DFT results

At the r²SCAN+rVV10 with HSE06 band edges level, Pm-3m PdCu3(110) on Pnma Na2S5(011) (remark: this method failed a lab check: a barrier's change between two metals on one substrate) shows a ΦBn of 1.78 eV and a ΦBp of 1.00 eV.
At the r²SCAN+rVV10 with HSE06 band edges level, Cmcm TiSi2(001) on P63/mmc MoS2(0001) (remark: this method failed a lab check: a barrier's change between two metals on one substrate) shows a ΦBn of 0.393 eV and a ΦBp of 1.05 eV.
According to r²SCAN+rVV10 with HSE06 band edges, Pm-3m Cu3Au(100) on Pnma BeAl2O4(101), fit 2 (remark: this method failed a lab check: a barrier's change between two metals on one substrate) has a ΦBn of 4.36 eV and a ΦBp of 4.04 eV.
According to r²SCAN with HSE06 band edges, MoSi2 deposited on BAs(001) (remark: this method failed a lab check: a barrier's change between two contacts on one III–V crystal; this method failed a lab check: a barrier's change between two nitrides or other such compounds on Si or Ge) has a ΦBn of 1.58 eV and a ΦBp of 0.18 eV.